According to PBEsol, AgRbK2OI2 (space group I4mm) has a volume of the conventional unit cell (Z = 2) of 473.1 Å³.
At the r²SCAN level, La17Sc15O48 (space group P-1) shows a volume of the conventional unit cell (Z = 1) of 1087 Å³ and a volume per atom of 13.59 Å³.
At the PBEsol level, NaLaFeTaO6 (space group F-43m) (remark: doubtful) shows a volume of the conventional unit cell of 481.8 Å³ and a number of atoms in the cell of 40.
According to PET-OMat-S (machine-learned potential), ordered TiTa0.5Nb0.5Co2Al2 (space group Cm) has a volume of the conventional unit cell of 338.5 Å³, a number of atoms in the cell of 24 and a volume per atom of 14.11 Å³.
According to WC, zinc-blende InAs (space group F-43m) has a volume of the conventional unit cell of 230.0 Å³ and a number of formula units Z of 4.
At the PET-OMAD-S (machine-learned potential) level, BaCaCu (space group P4/nmm) shows a volume of the conventional unit cell of 190.9 Å³ and a number of atoms in the cell of 6.
At the PW91 level, NbBi (space group I41md) shows a volume of the conventional unit cell of 188.3 Å³ and a number of atoms in the cell of 8.
At the PBE+U level, Y2Mn2O7 (space group Fd-3m) shows a volume of the conventional unit cell of 1007 Å³, a number of formula units Z of 8 and a volume per atom of 11.44 Å³.
According to PET-MAD-S 1.6 (machine-learned potential), Ruddlesden-Popper Sr2MoO4 has a volume of the conventional unit cell (Z = 2) of 196.0 Å³.
At the GAM level, K2AgOBr (space group P4/mmm) shows a volume of the conventional unit cell (5 atoms) of 133.5 Å³.
According to PET-OMAD-S (machine-learned potential), ordered Cs0.25K0.25Na0.5MgP (space group I4mm) has a volume of the conventional unit cell (24 atoms) of 594.4 Å³.
At the PBE level, Tl3CuNb2Se12 (space group P21/c) (remark: it relaxed far from the starting structure) shows a volume of the conventional unit cell (Z = 4) of 2106 Å³.
According to PET-OMat-S (machine-learned potential), EuIr3B2 (space group P6/mmm) has a volume of the conventional unit cell (Z = 1) of 82.53 Å³.
According to r2SCAN+rVV10, C15H15N3O2 (space group P-1) has a volume of the conventional unit cell of 625.1 Å³ and a number of formula units Z of 2.
According to r²SCAN, Sr3HfTi2O9 (space group P4/mmm) has a volume of the conventional unit cell (Z = 1) of 189.8 Å³.
According to r²SCAN, Co3Ru (space group I4/mmm) has a volume of the conventional unit cell of 95.04 Å³, a number of formula units Z of 2 and a volume per atom of 11.88 Å³.
According to PBEsol, Ge2N2O (space group Cmc21) has a volume of the conventional unit cell (20 atoms) of 277.0 Å³ and a volume per atom of 13.85 Å³.
At the rigid-ion Morse (force field) level, karrooite (MgTi2O5) (space group Cmcm) shows a volume of the conventional unit cell of 372.9 Å³, a number of formula units Z of 4 and a volume per atom of 11.65 Å³.
At the HSE06 level, MgGaAlSe4 (space group I-4) shows a volume of the conventional unit cell (14 atoms) of 359.5 Å³.
According to r²SCAN, Ca4PbTe5 (space group I4/mmm) has a volume of the conventional unit cell (Z = 2) of 661.3 Å³ and a volume per atom of 33.06 Å³.
At the MACE-MPA-0 (machine-learned potential) level, HfZrW2Si2 (space group Amm2) shows a volume of the conventional unit cell of 199.1 Å³ and a number of formula units Z of 2.
According to PET-OMAD-S (machine-learned potential), LaPdSn4 (space group Cmcm) has a volume of the conventional unit cell (Z = 4) of 593.2 Å³.
According to OFR2, B4Al2PSb5 (space group P3m1) has a volume of the conventional unit cell (Z = 1) of 241.7 Å³.
According to LDA, ordered Si0.5Sn0.5 (space group Cm) has a volume of the conventional unit cell (12 atoms) of 306.8 Å³ and a volume per atom of 25.57 Å³.
At the r²SCAN level, tausonite (SrTiO3) shows a volume of the conventional unit cell of 59.60 Å³, a number of formula units Z of 1 and a volume per atom of 11.92 Å³.
According to LDA, CaYCu4 (space group F-43m) has a volume of the conventional unit cell of 376.6 Å³ and a number of atoms in the cell of 24.
At the PBE+D3(BJ) level, B2NSb (space group Cmm2) shows a volume of the conventional unit cell of 119.0 Å³ and a number of atoms in the cell of 8.
According to r²SCAN, PrMg2Ni7Al2 (space group R-3m) has a volume of the conventional unit cell (hexagonal axes, 36 atoms) of 509.0 Å³.
According to PBEsol, CaC2N2S2 (space group C2/c) has a volume of the conventional unit cell of 467.7 Å³ and a number of formula units Z of 4.
At the rVV10 level, CoTeI (space group Pmmn) shows a volume of the conventional unit cell of 162.1 Å³, a number of atoms in the cell of 6 and a volume per atom of 27.02 Å³.
At the PBEsol level, NbWO5 (space group I4mm) shows a volume of the conventional unit cell of 256.4 Å³ and a number of atoms in the cell of 14.
According to PBEsol, LuYO3 (space group Cm) has a volume of the conventional unit cell (Z = 4) of 262.6 Å³.